{"compound": "Hf2TiO6", "space_group": "Pca21", "method": "r²SCANh", "cell volume V (Z = 4) [Å³]": 391.3, "volume per atom [Å³]": 10.87}
{"compound": "cubic Pd3In", "space_group": "No. 221", "method": "PBEsol", "conventional cell volume [Å³]": 62.61, "number of atoms in the cell": 4, "volume per atom [Å³]": 15.65}
{"compound": "cubic Cs2ThCl6", "space_group": "No. 225", "method": "PBEsol", "unit-cell volume (Z = 4) [Å³]": 1217}
{"compound": "orthorhombic BiSF", "space_group": "No. 62", "method": "LDA", "unit cell volume (Z = 4) [Å³]": 215.0, "volume per atom [Å³]": 17.92}
{"compound": "rhombohedral Ba3La4O9", "space_group": "No. 146", "method": "MACE-MPA-0 (machine-learned potential)", "unit-cell volume (hexagonal axes, 48 atoms) [Å³]": 965.9}
{"compound": "monoclinic MgAlO(PO4)", "space_group": "No. 15", "method": "r²SCAN", "cell volume (Z = 4) [Å³]": 324.5}
{"compound": "Fr2ScAgCl6", "space_group": "Fm-3m", "method": "PET-MAD-S 1.6+D3(BJ) (machine-learned potential)", "unit cell volume (40 atoms) [Å³]": 1137}
{"compound": "Sn2GeC", "space_group": "P-4m2", "method": "r²SCAN", "unit cell volume [Å³]": 87.56, "number of formula units Z": 1}
{"compound": "tetragonal ZrCo4Ge6", "space_group": "No. 121", "method": "PBEsol", "volume of the unit cell [Å³]": 318.8, "number of atoms in the cell": 22, "volume per atom [Å³]": 14.49}
{"compound": "monoclinic ordered Sc0.5In0.5N", "space_group": "No. 10", "method": "PBEsol", "volume of the conventional unit cell [Å³]": 142.8, "number of atoms in the cell": 12, "volume per atom [Å³]": 11.90}
{"compound": "monoclinic Be2Zn5Hg3Te10", "space_group": "No. 6", "method": "PET-OMAD-S (machine-learned potential)", "unit cell volume [Å³]": 573.1, "number of atoms in the cell": 20}
{"compound": "orthorhombic AgCNSe", "space_group": "No. 58", "method": "PBEsol", "unit cell volume [Å³]": 348.9, "number of formula units Z": 4}
{"compound": "rhombohedral MnAu8Zn6", "space_group": "No. 148", "method": "r²SCAN", "unit cell volume (hexagonal axes) [Å³]": 790.2, "number of atoms in the cell": 45}
{"compound": "hexagonal ZrMn2Be3", "space_group": "No. 191", "method": "r²SCAN", "unit-cell volume [Å³]": 75.54, "number of formula units Z": 1, "volume per atom [Å³]": 12.59}
{"compound": "tetragonal HfNbTiN3", "space_group": "No. 107", "method": "r²SCAN", "unit cell volume [Å³]": 129.2, "number of atoms in the cell": 12}
{"compound": "tetragonal Mg2Ga", "space_group": "No. 129", "method": "LAK", "cell volume (6 atoms) [Å³]": 124.8}